Simulation summary

* Cu₁₅Pt in #187: SevenNet-l3i5 (machine-learned potential) cell volume 193.7 Å³, number of formula units Z 1, volume per atom 12.11 Å³
* InAl2B2As5 in R3m: r²SCAN+D3(BJ) cell volume (hexagonal axes, 30 atoms) 599.0 Å³
* C₂₁H₁₅NO₈ in #1: r²SCAN+rVV10 cell volume 424.8 Å³, number of atoms in the cell 45
* BiGaO₃ in #161: r2SCAN cell volume (hexagonal axes) 363.9 Å³, number of atoms in the cell 30